{"formula": "Ba1 Cr1 O6 Te1", "sg": "C2", "xc": "DFT (r2SCAN)", "electron effective mass at 7° from [101] [m_0]": 8.6}
{"formula": "Cs2 Ni1 O2", "sg": "I4/mmm", "xc": "r2SCAN+U+rVV10", "in-plane electron effective mass m*_ab [m_0]": 35}
{"formula": "Ga1 Mo1 O6 Sb1", "sg": "P4_2nm", "xc": "DFT (r2SCAN)", "in-plane electron effective mass m*_ab [m_0]": 9.5, "conduction-band effective mass along c [m_0]": 6.1}
{"formula": "Ba3 Hf2 Se7", "sg": "Cmmm", "xc": "r2SCAN+rVV10", "conduction-band effective mass along c [m_0]": 0.16, "electron mass parallel to the a-axis [m_0]": 0.18}
{"formula": "Br6 K1 Os1", "sg": "C2/c", "xc": "r2SCAN+rVV10", "electron effective mass at 6° from [101] [m_0]": 1.3, "electron effective mass at 12° from [10−1] [m_0]": 3.0}
{"formula": "Ca5SnTe6", "sg": "C2/m", "xc": "r2SCAN+rVV10", "electron effective mass at 6° from [101] [m_0]": 0.38, "effective electron mass in the b direction [m_0]": 0.39, "electron effective mass at 6° from [10−1] [m_0]": 0.41}
{"formula": "C13H18N4O2", "sg": "P-1", "xc": "r2SCAN+rVV10", "electron effective mass at 13° from [1−11] [m_0]": 4.5, "electron effective mass at 10° from [10−1] [m_0]": 16, "electron effective mass at 14° from [110] [m_0]": 35}
{"formula": "F1 O3 Se1 Y1", "sg": "P-1", "xc": "DFT (r2SCAN)", "electron effective mass at 5° from [111] [m_0]": 0.84, "electron effective mass at 20° from [11−1] [m_0]": 3.7, "electron effective mass at 16° from [1−10] [m_0]": 9.7}
{"formula": "SrH2Cl2", "sg": "C2/m", "xc": "r2SCAN+rVV10", "effective electron mass in the b direction [m_0]": 0.88, "electron effective mass at 5° from the a axis [m_0]": 1.4, "conduction-band effective mass at 5° from the normal to the (001) plane [m_0]": 3.7}
{"formula": "As1 Hg3 I3", "sg": "Pm", "xc": "r2SCAN+rVV10", "effective electron mass in the b direction [m_0]": 0.049, "electron m* at 8° relative to the c axis [m_0]": 0.13, "m_n* at 8° to the bc-plane normal [m_0]": 0.26}
{"formula": "C6H8N2O4", "sg": "P21/c", "xc": "r2SCAN+rVV10", "electron mass parallel to the a-axis [m_0]": 2.7, "effective electron mass in the b direction [m_0]": 9.9}
{"formula": "Ce1 Cl8 Cs1 Sn2", "sg": "P-1", "xc": "r2SCAN+U", "electron effective mass at 8° from [1−10] [m_0]": 24}